Q: What does DFT-r2SCAN give for cubic AgVO3 (silver vanadium trioxide) (Fd-3m, #227)?
A: The unit cell volume (80 atoms) is 959.1 Å³.

Q: What does SevenNet-l3i5 (machine-learned potential) give for V2NbTa2C5 (Immm)?
A: The unit cell volume (Z = 2) is 211.4 Å³.

Q: What does DFT-PBEsol give for tetragonal PtSrAs (I41md, #109)?
A: The cell volume V (12 atoms) is 272.0 Å³.

Q: What does DFT-r2SCAN give for rhombohedral Al3ScLa2 (R-3m, #166)?
A: The cell volume V (hexagonal axes) is 438.7 Å³, the number of atoms in the cell is 18 and the volume per atom is 24.37 Å³.

Q: What does DFT-r2SCAN give for K7Na8MoC16 (Pm)?
A: The unit cell volume is 615.4 Å³ and the number of formula units Z is 1.

Task: estimate the r²SCAN+rVV10 result for cubic K2PoI6 (Fm-3m, #225).
Answer: unit cell volume 1583 Å³ and number of formula units Z 4

Task: estimate the DFT-r2SCAN result for monoclinic OsBa2C2 (C2/m, #12).
Answer: volume of the unit cell 469.2 Å³ and number of atoms in the cell 20

Q: What does PET-MAD-S 1.6 (machine-learned potential) give for tetragonal PbSnO3 (lead metastannate) (I4/mcm, #140)?
A: The volume of the conventional unit cell is 270.2 Å³, the number of atoms in the cell is 20 and the volume per atom is 13.51 Å³.

Task: estimate the DFT-PBEsol result for tetragonal TlGaS2 (thallium thiogallate) (I4/mcm, #140).
Answer: unit cell volume 387.4 Å³ and number of atoms in the cell 16

Q: What does PET-OMat-S (machine-learned potential) give for BaAg2Pb (R-3m)?
A: The volume of the conventional unit cell (hexagonal axes, Z = 3) is 368.6 Å³.

Q: What does DFT-r2SCAN give for cubic Lu2BaO4 (Fd-3m, #227)?
A: The conventional cell volume is 937.4 Å³, the number of formula units Z is 8 and the volume per atom is 16.74 Å³.

Task: estimate the r²SCAN+rVV10 result for orthorhombic Ce2LiRbS4 (Cmcm, #63).
Answer: unit cell volume 838.7 Å³ and number of atoms in the cell 32

Task: estimate the MACE-MPA-0 (machine-learned potential) result for hexagonal GaPO4 (gallium(III) phosphate) (P6222, #180).
Answer: volume of the conventional unit cell (Z = 3) 279.6 Å³ and volume per atom 15.53 Å³

Q: What does DFT (LDA) give for tetragonal WTiSi (P4/nmm, #129)?
A: The volume of the conventional unit cell (6 atoms) is 90.26 Å³.

Q: What does rev-vdW-DF2 give for trigonal Sn3MoTe8 (P3m1, #156)?
A: The cell volume is 364.8 Å³, the number of atoms in the cell is 12 and the volume per atom is 30.40 Å³.

Task: estimate the DFT-PBE result for trigonal ZnSiN2 (zinc silicon nitride) (P3m1, #156).
Answer: unit cell volume 43.15 Å³ and number of formula units Z 1